| Formula | Symmetry | Method | Unit cell volume [Å³] | Number of formula units Z |
|---|---|---|---|---|
| Ru3NbGe2 | No. 123 | DFT (PBEsol) | 84.61 | 1 |